Simulation summary

monoclinic AgP$_2$Se$_6$ in C2/c
functional: r2SCAN+rVV10
worst-axis ρ$_{0λ}$: 150 ×10⁻¹⁶ Ω m²

monoclinic Pb$_4$Sn$_2$TaAsO$_{13}$(101) surface in C2
functional: DFT-r2SCAN
remark: perhaps lowered by a distortion
specific surface energy: 0.9 J m⁻²

triclinic CaBi$_7$Ti$_6$O$_{24}$ in P1
functional: DFT-HSE06
calculated band gap: 0.8 eV

monoclinic NiPt$_2$O$_2$(AsO$_4$) in C2/c
functional: DFT-HSE06
calculated band gap: 0.4 eV

monoclinic YbP$_5$ in P2$_1$
functional: DFT-r2SCAN
Yb 5d projected DOS at the Fermi level (states/eV per Yb atom): 0.12
Yb 4f projected DOS at the Fermi level (states/eV per Yb atom): 1.69
P 3p projected DOS at the Fermi level (states/eV per P atom): 0.12

K3SmEr2O6 in C2/m
functional: DFT-r2SCAN
electron effective mass at 5° from [101]: 0.67 mₑ
electron effective mass along b: 0.70 mₑ
electron effective mass at 10° from [10$\bar{1}$]: 0.72 mₑ

Sr3Ga4 in Immm, (010) surface, 7.1 Å film
functional: DFT-r2SCAN
specific surface energy: 0.9 J m⁻²

trigonal CaMg$_2$Hf$_9$O$_3$ in P$\bar{3}$m1
functional: MACE-MPA-0 (machine-learned potential)
bulk modulus B$_0$: 114 GPa

CdZnO2 in Pna21, O vacancy, site 4a at 0.06 0.61 0.36
functional: DD-RSH-CAM
remark: further charges may be stable
transition level ε(2+/0) measured from the VBM: 1.99 eV
transition level ε(2+/0) measured down from the CBM: 0.47 eV

CaSn3Se4 in Pm
functional: r2SCAN with spin–orbit coupling
band gap E$_g$ including spin-orbit coupling (r2SCAN): 0.42 eV

Ti4AuC2S in P-6m2
functional: DFT-r2SCAN
plasma energy ħω_p: 3.11 eV
rms band velocity at the Fermi level: 2.87 ×10⁵ m/s
ρλ: 16.4 ×10⁻¹⁶ Ω m²
lowest Drude plasma frequency: 2.57 eV
Drude plasma energy (maximum over directions): 3.35 eV
resistivity × MFP along the best axis: 14.1 ×10⁻¹⁶ Ω m²

triclinic C$_6$H$_6$N$_4$O$_2$ in P$\bar{1}$, (001) in-plane biaxial strain of -1.5%
functional: HISS
calculated minimum vertical band gap: 4.743 eV
hole eff. mass (directional harmonic avg.): 4.734 mₑ

tetragonal MgHgSn$_2$As$_4$ in I$\bar{4}$, La-for-Hg substitution (LaHg)
functional: r2SCAN+rVV10 with HSE06 band edges
remark: further charges may be stable
transition level ε(+/0) measured from the VBM: 0.45 eV
transition level ε(+/0) measured down from the CBM: 0.00 eV

Si$_{22.9}$Al$_{13}$Sr$_{3.5}$O$_{44.2}$N$_{16.4}$ glass
functional: r2SCAN+rVV10
remark: a learned potential made the glass
ε$_∞$: 2.91
zero-frequency dielectric constant: 7.90

HfPtAl5 in P4/mmm
functional: DFT-r2SCAN
electric field gradient V$_{zz}$ at Hf: -3.66 ×10²¹ V/m²
quadrupole asymmetry parameter for hafnium: 0.00
Hf NQCC (absolute value): 298 MHz
maximum hafnium nuclear quadrupole resonance (NQR) frequency: 63.9 MHz

monoclinic Zn$_2$Pd$_3$O$_8$ in C2/m
functional: DFT-r2SCAN
elastic constant C$_{44}$: 70.0 GPa
elastic constant C$_{55}$: 57.5 GPa
elastic constant C$_{66}$: 6.5 GPa
elastic constant C$_{15}$: 21.2 GPa
elastic constant C$_{25}$: -11.4 GPa
elastic constant C$_{35}$: -10.9 GPa

Ca2Bi2O5 in P-1, holes
functional: DFT-HSE06
S at carrier concentration 1e+18 cm⁻³ and T = 300 K: 679 μV K⁻¹
S at carrier concentration 1e+19 cm⁻³ and T = 300 K: 481 μV K⁻¹
S at carrier concentration 1e+20 cm⁻³ and T = 300 K: 284 μV K⁻¹
S at carrier concentration 1e+21 cm⁻³ and T = 300 K: 97 μV K⁻¹

monoclinic Ni$_3$Sb$_2$Te$_2$ in C2/m
functional: DFT-r2SCAN
Ni 3d projected DOS at the Fermi level (states/eV per Ni atom): 0.58
Sb 5s projected DOS at the Fermi level (states/eV per Sb atom): 0.094
Sb 5p projected DOS at the Fermi level (states/eV per Sb atom): 0.39
Te 5s projected DOS at the Fermi level (states/eV per Te atom): 0.045
Te 5p projected DOS at the Fermi level (states/eV per Te atom): 0.45

tetragonal Ti$_4$CO in I4$_1$md
functional: DFT-r2SCAN
V/N: 13 Å³ per atom

monoclinic La$_4$Mn$_5$Si$_4$O$_{22}$ in C2/m
functional: r2SCAN+U shifted to the HSE06 gap
static refractive index n(0): 2.02
ion-clamped dielectric constant: 4.09
RI at 589 nm: 2.10
long-wavelength refractive-index anisotropy: 0.090
birefringence at 589 nm: 0.112
direct optical absorption onset E$_{onset}$ at 1 μm⁻¹: 2.93 eV

Sr2HoMoO6 in P21/c
functional: r2SCAN+U
phonon cutoff frequency: 787 cm-1
centroid of the phonon DOS: 296 cm-1
equivalent Debye temperature for the first phonon frequency moment: 568 K
max. phononic bandgap width: 81 cm-1
zero-point energy (ZPE): 55.1 meV/atom
specific heat at constant volume at 298 K: 0.385 J/g·K

Ra2SrOsO6 in I4/m
functional: DFT-r2SCAN
E$_f$: -2.4 eV per atom

hexagonal DyRhBi in P$\bar{6}$2m
functional: DFT-r2SCAN
Dy 5d projected DOS at the Fermi level (states/eV per Dy atom): 0.36
Rh 4d projected DOS at the Fermi level (states/eV per Rh atom): 0.56
Bi 6s projected DOS at the Fermi level (states/eV per Bi atom): 0.072
Bi 6p projected DOS at the Fermi level (states/eV per Bi atom): 0.28

triclinic Hf$_2$W$_2$C$_3$ in P$\bar{1}$
functional: DFT-PBEsol
V/N: 12 Å³ per atom

CrB-type yttrium monosilicide
functional: DFT-r2SCAN
plasma energy ħω_p: 3.83 eV
rms band velocity at the Fermi level: 5.10 ×10⁵ m/s
ρλ: 17.7 ×10⁻¹⁶ Ω m²
lowest Drude plasma frequency: 2.09 eV
Drude plasma energy (maximum over directions): 5.63 eV
resistivity × MFP along the best axis: 8.19 ×10⁻¹⁶ Ω m²

tetragonal Mg$_2$WAu$_3$ in P4/mmm
functional: r2SCAN+D3(BJ)
density of states N(E) averaged over approximately E$_F$ ± 0.2 eV: 0.410 states/eV per atom

tetragonal FeRhPd$_6$ in P4/mmm
functional: r2SCAN with spin–orbit coupling
μ₀M_spin: 0.68 T

Ag3BO3 in R-3c, O vacancy, in equilibrium with the phases into which the crystal would decompose
functional: r2SCAN with HSE06 band edges
remark: further charges may be stable
E$_f$(q = +2, E$_F$ = E$_{VBM}$): 1.08 eV
E$_f$(q = +1, E$_F$ = E$_{VBM}$): 2.16 eV
E$_f$(q = 0, E$_F$ = E$_{VBM}$): 3.21 eV

rhombohedral ordered MgTe$_{0.25}$Se$_{0.75}$ in R3m
functional: Boltzmann equation in r2SCAN+rVV10
relative coherence contribution to the lattice thermal conductivity at 300 K (BTE, r2SCAN): 1.05 %
lattice thermal conductivity anisotropy ratio κ$_{max}$/κ$_{min}$ at 300 K (BTE, r2SCAN): 1.58
lattice thermal conductivity along the least conductive direction at 300 K (BTE, r2SCAN): 8.29 W/(m K)
r2SCAN Boltzmann-equation mean phonon linewidth relative to frequency at 300 K: 0.76 %
average lattice thermal conductivity at 300 K (r2SCAN+rVV10): 11.5 W/(m K)

tetragonal La$_2$MgPd$_4$Sn$_3$ in P$\bar{4}$m2
functional: DFT-r2SCAN
lightness (L*): 76
CIELAB a*: -5
CIELAB yellow-blue coordinate b*: 19
C*: 20

orthorhombic ruthenium ditelluride
functional: DFT-r2SCAN
a-axis hole effective mass: 0.34 mₑ
effective hole mass along the crystallographic c axis: 0.41 mₑ
b-axis hole effective mass: 0.81 mₑ

orthorhombic calcium diazide in Fddd, valence-band holes
functional: HSE06 with spin–orbit coupling
S at carrier concentration 1e+18 cm⁻³ and T = 900 K: 878 μV K⁻¹
S at carrier concentration 1e+19 cm⁻³ and T = 900 K: 680 μV K⁻¹
S at carrier concentration 1e+20 cm⁻³ and T = 900 K: 482 μV K⁻¹
S at carrier concentration 1e+21 cm⁻³ and T = 900 K: 282 μV K⁻¹